{"compound": "Sr2GaNbO6", "space_group": "I4/m", "system": "Ga vacancy", "method": "r2SCAN with HSE06 band edges", "trap level Et − Ev (+/3-) [eV]": 1.27, "trap depth Ec − Et (+/3-) [eV]": 3.69}